First-principles data

ScZrFe4 intermetallic in F-43m was studied in r²SCAN+SOC, where its μ₀M_spin equals 0.92 T.

Within r²SCAN, a (130) slab of rubidium scandium fluoride (RbSc2F7) in Cmmm is found to have a surface energy per unit area of 0.45 J/m2.

Within r²SCAN, RhIrZn6 intermetallic in Pmm2 is found to have a V_zz at the Rh nucleus of 1.33 ×10²¹ V/m².

Pb2MgPuO6 in P21/c was studied in r²SCAN+U, where its distance between the nearest plutonium and oxygen atoms equals 1.97 Å, its distance between the nearest magnesium and oxygen atoms equals 2.10 Å and its distance between the nearest lead and oxygen atoms equals 2.41 Å.

Within r²SCAN+rVV10, Y2RuPdZn in Imm2 is found to have an electronic density of states near the Fermi level (within about 0.2 eV) of 0.509 states/eV per atom.

Ac2ONF in P3m1 was studied in r²SCAN, where its calculated band-gap energy equals 2.35 eV.

cobalt tin boride (Co6Sn5B2) in P-62m was studied in r²SCAN, where its mean net atomic charge of Co from Bader analysis equals -0.26 e, its mean net atomic charge of Sn from Bader analysis equals 0.42 e and its mean net atomic charge of B from Bader analysis equals -0.26 e.

Within HSE06, SnVS3Se in Ima2 (biaxially strained by +2% in the (001) plane, cell otherwise fixed) (remark: doubtful: the cells may be in different spin or electronic states, so their differences needn't come from the stated change) is found to have a magnetization M of 0.19 Bohr magnetons per atom.

Within r²SCAN, Y2ScRhGa3Si2 in Amm2 is found to have a volume-normalised absorption cross-section of a small spherical particle in water over 400–700 nm of 10 μm²/μm³ and a volume-normalised absorption cross-section of a small spherical particle in water over 700–1350 nm of 3.4 μm²/μm³.

Within r²SCAN, lanthanum orthoborate in Pnma (temp. 300 K) is found to have a lattice thermal conductivity along the a axis of 4.1 W/m·K, a lattice thermal conductivity along the b axis of 4.1 W/m·K and a lattice thermal conductivity along the c axis of 4.1 W/m·K.

Within PBEsol+DMFT, NiPt2 in I4/mmm is found to have a maximum dynamically screened moment of a d shell in the paramagnetic state of 0.363 μ_B, a max. d-shell μ_inst of 1.067 μ_B and a m*/m_band of 1.457.

strontium selenate in Cmcm was studied in r²SCAN, where its one-dimensional rms displacement of Sr atoms at 0 K equals 0.042 Å, its one-dimensional rms displacement of Se atoms at 0 K equals 0.038 Å and its one-dimensional rms displacement of O atoms at 0 K equals 0.067 Å.